Simulation summary

AgCsPS$_{3}$ (C2/m, monoclinic); r²SCAN+rVV10; centre of gravity of the occupied S 3p states with respect to the top of the valence band -2.19 eV
MnNa$_{2}$NpSe$_{4}$ (P2/m, monoclinic); r2SCAN; centre of gravity of the occupied Se 4p states with respect to the top of the valence band -2.35 eV
SrPb3I2Br6 (C2/m); r²SCAN+rVV10; centre of gravity of the occupied Br 4p states with respect to the top of the valence band -1.84 eV
AgAlCd$_{2}$S$_{4}$ (I$\bar{4}$2m, tetragonal); r2SCAN; centre of gravity of the occupied S 3p states with respect to the top of the valence band -2.54 eV
BiCl$_{6}$KSn (P4$_{2}$nm, tetragonal); r²SCAN+rVV10; centre of gravity of the occupied Sn 5s states with respect to the top of the valence band -4.70 eV; electron occupation of the 5p subshell per tin atom 1.3; electron occupation of the 3p subshell per chlorine atom 5.5; centre of gravity of the occupied Cl 3p states with respect to the top of the valence band -2.61 eV
Cl$_{6}$Cs$_{2}$NpRb (P2$_{1}$/c, monoclinic); r²SCAN+U; centre of gravity of the occupied Np 5f states with respect to the top of the valence band -0.26 eV; electron occupation of the 3p subshell per chlorine atom 5.6; centre of gravity of the occupied Cl 3p states with respect to the top of the valence band -3.05 eV
AgKTe$_{3}$U (Cmcm, orthorhombic); r²SCAN+rVV10; centre of gravity of the occupied U 5f states with respect to the top of the valence band -0.51 eV; electron occupation of the 5s subshell per tellurium atom 1.7; centre of gravity of the occupied Te 5s states with respect to the top of the valence band -10.51 eV; electron occupation of the 5p subshell per tellurium atom 4.5; centre of gravity of the occupied Te 5p states with respect to the top of the valence band -1.96 eV
CsI$_{5}$In$_{4}$ (C2/m, monoclinic); r²SCAN+rVV10; centre of gravity of the occupied I 5p states with respect to the top of the valence band -2.37 eV
MgRbTe$_{3}$Y (Cmcm, orthorhombic); r²SCAN+rVV10; centre of gravity of the occupied Te 5p states with respect to the top of the valence band -1.64 eV
As$_{2}$Ba$_{2}$Se$_{5}$ (P2$_{1}$, monoclinic); r²SCAN+rVV10; centre of gravity of the occupied Se 4p states with respect to the top of the valence band -2.05 eV
Br$_{6}$Cs$_{2}$NaTl$_{3}$ (C2/m, monoclinic); r²SCAN+rVV10; centre of gravity of the occupied Br 4p states with respect to the top of the valence band -1.27 eV
Tl5I3Br2 (C2/m); r²SCAN+rVV10; centre of gravity of the occupied Br 4p states with respect to the top of the valence band -2.17 eV
KNa3Th2Te6 (C2/m); r²SCAN+rVV10; centre of gravity of the occupied Te 5s states with respect to the top of the valence band -9.86 eV; electron occupation of the 5p subshell per tellurium atom 4.7; centre of gravity of the occupied Te 5p states with respect to the top of the valence band -1.43 eV
BCsK$_{2}$S$_{3}$ (Pmmn, orthorhombic); r²SCAN+rVV10; centre of gravity of the occupied S 3p states with respect to the top of the valence band -1.80 eV
Br$_{6}$NaRb$_{2}$Yb (Fm$\bar{3}$m, cubic); r²SCAN+rVV10; centre of gravity of the occupied Br 4p states with respect to the top of the valence band -1.21 eV
Ba3Al2As4 (C2/c); r²SCAN+rVV10; centre of gravity of the occupied As 4p states with respect to the top of the valence band -1.77 eV
CsCuLu$_{2}$S$_{4}$ (Cmcm, orthorhombic); r2SCAN; centre of gravity of the occupied Cu 3d states with respect to the top of the valence band -1.86 eV; electron occupation of the 3p subshell per sulfur atom 4.9; centre of gravity of the occupied S 3p states with respect to the top of the valence band -3.13 eV
Ag$_{2}$CdSeSiTe$_{3}$ (Cm, monoclinic); r²SCAN+rVV10; centre of gravity of the occupied Te 5s states with respect to the top of the valence band -11.35 eV; electron occupation of the 5p subshell per tellurium atom 4.6; centre of gravity of the occupied Te 5p states with respect to the top of the valence band -2.73 eV; electron occupation of the 4p subshell per selenium atom 4.8; centre of gravity of the occupied Se 4p states with respect to the top of the valence band -3.32 eV
Cs2ThCl6 (P-3m1); r²SCAN+rVV10; centre of gravity of the occupied Cl 3p states with respect to the top of the valence band -0.95 eV
Cl$_{6}$PbRb$_{2}$Tl$_{2}$ (C2/m, monoclinic); r²SCAN+rVV10; centre of gravity of the occupied Pb 6s states with respect to the top of the valence band -6.03 eV; electron occupation of the 6p subshell per lead atom 1.3; electron occupation of the 3p subshell per chlorine atom 5.6; centre of gravity of the occupied Cl 3p states with respect to the top of the valence band -1.79 eV
AsCl$_{4}$Hg$_{3}$InS (P6$_{3}$mc, hexagonal); r²SCAN+rVV10; centre of gravity of the occupied As 4s states with respect to the top of the valence band -9.51 eV; electron occupation of the 4p subshell per arsenic atom 3.7; centre of gravity of the occupied As 4p states with respect to the top of the valence band -1.47 eV; electron occupation of the 3p subshell per sulfur atom 4.9; centre of gravity of the occupied S 3p states with respect to the top of the valence band -2.40 eV; electron occupation of the 3p subshell per chlorine atom 5.5
K$_{2}$Li$_{2}$Se$_{4}$Th (C2/m, monoclinic); r²SCAN+rVV10; centre of gravity of the occupied Se 4p states with respect to the top of the valence band -1.16 eV
As$_{2}$Ba$_{2}$S$_{5}$ (Pca2$_{1}$, orthorhombic); r²SCAN+rVV10; centre of gravity of the occupied S 3p states with respect to the top of the valence band -2.30 eV
As$_{3}$Ge$_{3}$Na (Pmc2$_{1}$, orthorhombic); r²SCAN+rVV10; centre of gravity of the occupied As 4p states with respect to the top of the valence band -2.83 eV
AuCsPuSe$_{3}$ (Cmcm, orthorhombic); r²SCAN+rVV10; centre of gravity of the occupied Pu 5f states with respect to the top of the valence band -1.41 eV; electron occupation of the 4p subshell per selenium atom 4.5; centre of gravity of the occupied Se 4p states with respect to the top of the valence band -2.46 eV
As$_{4}$Mg$_{3}$Rb$_{2}$Si (C222, orthorhombic); r²SCAN+rVV10; centre of gravity of the occupied As 4p states with respect to the top of the valence band -1.86 eV
BiCl$_{6}$Cs$_{2}$Li (Fm$\bar{3}$m, cubic); r²SCAN+rVV10; centre of gravity of the occupied Cl 3p states with respect to the top of the valence band -1.59 eV
Ge3SCl4 (Cc); r²SCAN+rVV10; centre of gravity of the occupied Cl 3p states with respect to the top of the valence band -2.74 eV
CsGdCdS3 (Cmcm); r²SCAN+rVV10; centre of gravity of the occupied Cd 4d states with respect to the top of the valence band -7.70 eV; electron occupation of the 3p subshell per sulfur atom 5.0; centre of gravity of the occupied S 3p states with respect to the top of the valence band -1.47 eV
Br$_{6}$CeCsLi$_{2}$ (R$\bar{3}$, rhombohedral); r²SCAN+U; centre of gravity of the occupied Br 4p states with respect to the top of the valence band -2.37 eV
Br$_{9}$Cs$_{3}$GeSn$_{2}$ (P$\bar{3}$m1, trigonal); r²SCAN+rVV10; centre of gravity of the occupied Ge 4s states with respect to the top of the valence band -7.90 eV; electron occupation of the 4p subshell per germanium atom 1.7; electron occupation of the 4p subshell per bromine atom 5.5; centre of gravity of the occupied Br 4p states with respect to the top of the valence band -3.88 eV
La3MnInS7 (P63); r2SCAN; centre of gravity of the occupied In 5s states with respect to the top of the valence band -6.74 eV; electron occupation of the 5p subshell per indium atom 1.6; electron occupation of the 3p subshell per sulfur atom 4.8; centre of gravity of the occupied S 3p states with respect to the top of the valence band -2.37 eV